First-principles data

Formula & Space group & Case & Method & Result \\
\hline
Li$_{9}$BN$_{4}$ & P2/m, monoclinic & - & DFT-r2SCAN & ρ 1.59 g/cm3; E$_{hull}$ (compound itself excluded from the hull) 35 meV per atom; cohesive energy (E$_{coh}$) 3.46 eV per atom \\
TaNi$_{3}$Ga$_{2}$ & P-3m1, trigonal & - & DFT-r2SCAN & ρ 10.79 g/cm3; E$_{hull}$ (compound itself excluded from the hull) 65 meV per atom; cohesive energy (E$_{coh}$) 4.92 eV per atom; total DOS at the Fermi energy 0.46 per eV per atom \\
Mo2Se3Te & P3m1 & -2.25% biaxial strain in the (0001) plane, other dimensions held & MACE-MPA-0+D3(BJ) (machine-learned potential) & energy difference ΔE with respect to the unstrained lattice 12.47 meV per atom; average in-plane stress (tensile positive) -4.447 GPa \\
WRu$_{2}$Zn & Fm-3m, cubic & - & DFT-r2SCAN & magnetization M 0.00 μB per atom \\